DFT results

PBE gives YbNiSb₂ in P4/nmm a density of 8.77 g/cm³, an energy above competing phases of -14 meV/atom, a cohesive energy of 3.56 eV/atom and a states at Fermi level of 0.68 per eV per atom.
r²SCAN+rVV10 predicts that BaRhBi in P213 has a density of 8.13 g/cm³, an energy above competing phases of 104 meV/atom, a cohesive energy of 4.17 eV/atom and a states at Fermi level of 0.25 per eV per atom.
r²SCAN predicts that Sr₆HgRe₁₂O₄₈ in P3̄ has a density of 4.86 g/cm³, an energy above competing phases of 23 meV/atom and a cohesive energy of 5.70 eV/atom.
Experiment gives NiF2 (P42/mnm) a density of 4.7 g/cm³ (tetragonal) and a cohesive energy of 4.26 eV per atom (heats of formation). r²SCAN predicts that rutile NiF2 in P42/mnm has a density of 4.84 g/cm³, an energy above competing phases of -521 meV/atom and a cohesive energy of 4.39 eV/atom.
PBE predicts that Hf₂MnCo₃ in R3̄m has a density of 11.74 g/cm³, an energy above competing phases of -18 meV/atom, a cohesive energy of 5.65 eV/atom and a states at Fermi level of 1.26 per eV per atom.
As measured, ZnTe (F-43m) has a density of 5.72 g/cm³ (cubic, 298 K) and a cohesive energy of 109 kcal/mol. r²SCAN gives ZnTe a density of 5.60 g/cm³, an energy above competing phases of -402 meV/atom and a cohesive energy of 2.44 eV/atom.
r²SCAN predicts that Ag₄TiTa₃O₁₂ in R3̄ has a density of 8.58 g/cm³, an energy above competing phases of 32 meV/atom, a cohesive energy of 5.86 eV/atom and a states at Fermi level of 0.41 per eV per atom.
r²SCAN predicts that HfWB2 in Amm2 has a density of 14.01 g/cm³, a cohesive energy of 7.38 eV/atom and a states at Fermi level of 0.148 per eV per atom.
In the lab, CoFe2O4 (spinel, Fd-3m) shows a density of 5.29 g/cm³ (X-ray density). r²SCAN predicts that CoFe2O4 in R3m has a density of 5.36 g/cm³ and a cohesive energy of 5.16 eV/atom.
r²SCAN+rVV10 gives RbAlSe₂ in C2/c a density of 3.65 g/cm³ and a cohesive energy of 3.83 eV/atom.
r²SCAN gives Ir3Te5Se in R3 a density of 9.83 g/cm³, an energy above competing phases of 60 meV/atom, a cohesive energy of 4.22 eV/atom and a states at Fermi level of 0.65 per eV per atom.
r²SCAN predicts that YCo3B2 in P6/mmm has a density of 7.42 g/cm³, an energy above competing phases of 34 meV/atom, a cohesive energy of 5.52 eV/atom and a states at Fermi level of 0.32 per eV per atom.
As measured, CsFeS2 (Immm) has a density of 3.64 g/cm³ (X-ray density, X-ray diffraction). PBE predicts that CsFeS2 in Immm has a density of 3.52 g/cm³, an energy above competing phases of -59 meV/atom and a cohesive energy of 3.84 eV/atom.
PBE predicts that Rb₃LaBr₆ in R3̄c has a density of 3.26 g/cm³, an energy above competing phases of 9 meV/atom and a cohesive energy of 3.38 eV/atom.
PBE predicts that PrScSi in I4/mmm has a density of 4.77 g/cm³ and a states at Fermi level of 0.92 per eV per atom.
r²SCAN predicts that Y₄P₃Se in Pm3̄m has a density of 4.75 g/cm³, an energy above competing phases of 19 meV/atom, a cohesive energy of 5.61 eV/atom and a states at Fermi level of 0.20 per eV per atom.